- CuHg2GaS4 [I-4], electrons: HSE06+SOC (S²σ/τ)_max at T = 300 K 1.3 ×10¹⁰ W/(m K² s), (S²σ/τ)_max at T = 600 K 3.6 ×10¹⁰ W/(m K² s), (S²σ/τ)_max at T = 900 K 6.6 ×10¹⁰ W/(m K² s)
- CdSe [Pmmn]: r2SCAN+rVV10 me*[100] 0.14 m0, electron effective mass along the b axis 0.14 m0, me*[001] 0.16 m0; vs experiment: CdSe (wurtzite, P63mc): electron mass = 0.13 m_e (in the basal plane, exciton Zeeman spectra), electron mass = 0.13 m_e (along c)
- AgGa [Pmmn]: r2SCAN meta-GGA ωp 7.24 eV, square root of the mean-square Fermi velocity 11.6 ×10⁵ m/s, product of electrical resistivity ρ and carrier mean free path λ 11.3 ×10⁻¹⁶ Ω m², ħω_p,min 6.75 eV, largest principal plasma frequency 7.71 eV, ρλ along the most favorable axis 10.0 ×10⁻¹⁶ Ω m²
- Pb2TiReO6 [C2/m]: r2SCAN meta-GGA magnetization 0.00 T, E(lowest non-FM order) − E(FM) -158 meV per magnetic atom